First-principles data

[r2SCAN] ordered Ta0.5Nb0.5 in Cmmm: calculated fundamental gap including spin–orbit effects = 0.00 eV
[r2SCAN] Sr2Au3Si in Pmm2: calculated fundamental gap including spin–orbit effects = 0.00 eV
[HSE06] Bi3S3Se in P21/m: calculated fundamental gap including spin–orbit effects = 0.00 eV
[HSE06] half-Heusler AuLuPb: calculated fundamental gap including spin–orbit effects = 0.00 eV